* BaSrGa2 (P4/mmm): r²SCAN unit cell volume 126.2 Å³, number of formula units Z 1, volume per atom 31.55 Å³
* Pb4SSe3 (R-3m): r²SCAN unit cell volume (hexagonal axes) 689.6 Å³, number of formula units Z 3